Task: estimate the DFT (r2SCAN) result for Ti2Rh3Sn2 [R3m].
Answer: E_hull 0.0 meV per atom, crystal binding energy relative to isolated atoms 5.36 eV/atom, total DOS at the Fermi energy 0.76 per eV per atom, unenhanced Sommerfeld coefficient γ 12.60 mJ/(mol K²), mass density 8.92 g/cm³ and SOC-corrected formation energy -0.751 eV/atom

Q: What does DFT (r2SCAN) give for CaHfCu4Al2 [P-6m2]?
A: The E_hull is 50 meV per atom, the crystal binding energy relative to isolated atoms is 4.18 eV/atom, the total DOS at the Fermi energy is 0.43 per eV per atom, the unenhanced Sommerfeld coefficient γ is 8.08 mJ/(mol K²), the mass density is 6.63 g/cm³ and the SOC-corrected formation energy is -0.280 eV/atom.

Task: estimate the DFT (r2SCAN) result for La2Au3Si [Fmmm].
Answer: E_hull 15 meV per atom, crystal binding energy relative to isolated atoms 4.70 eV/atom, total DOS at the Fermi energy 0.56 per eV per atom, unenhanced Sommerfeld coefficient γ 7.98 mJ/(mol K²), mass density 10.4 g/cm³ and SOC-corrected formation energy -0.922 eV/atom

Q: What does DFT (r2SCAN) give for Ni2AuZn [P4/mmm]?
A: The E_hull is 47 meV per atom, the crystal binding energy relative to isolated atoms is 3.64 eV/atom, the total DOS at the Fermi energy is 0.84 per eV per atom, the unenhanced Sommerfeld coefficient γ is 7.92 mJ/(mol K²), the mass density is 12.29 g/cm³ and the SOC-corrected formation energy is -0.106 eV/atom.

Experimentally, Cr3B4 (Immm) has a density of 5.76 g/cm³ (orthorhombic).
Q: What does DFT (r2SCAN) give for Cr₃B₄ [No. 71]?
A: The E_hull is 11 meV per atom, the crystal binding energy relative to isolated atoms is 5.41 eV/atom, the total DOS at the Fermi energy is 0.44 per eV per atom, the unenhanced Sommerfeld coefficient γ is 7.21 mJ/(mol K²) and the mass density is 5.77 g/cm³.

Task: estimate the DFT (r2SCAN) result for Zr₄Ni₃Rh [No. 25].
Answer: E_hull 11 meV per atom, crystal binding energy relative to isolated atoms 5.82 eV/atom, total DOS at the Fermi energy 0.68 per eV per atom, unenhanced Sommerfeld coefficient γ 12.80 mJ/(mol K²) and mass density 7.87 g/cm³

Task: estimate the DFT (r2SCAN) result for BaCu₅In₂ [No. 71].
Answer: E_hull 237 meV per atom, crystal binding energy relative to isolated atoms 3.30 eV/atom, total DOS at the Fermi energy 0.43 per eV per atom, unenhanced Sommerfeld coefficient γ 8.00 mJ/(mol K²) and mass density 7.33 g/cm³

Task: estimate the DFT (r2SCAN) result for AuZnAl [No. 216].
Answer: E_hull 36 meV per atom, crystal binding energy relative to isolated atoms 3.14 eV/atom, total DOS at the Fermi energy 0.33 per eV per atom, unenhanced Sommerfeld coefficient γ 2.34 mJ/(mol K²), mass density 8.85 g/cm³ and SOC-corrected formation energy -0.341 eV/atom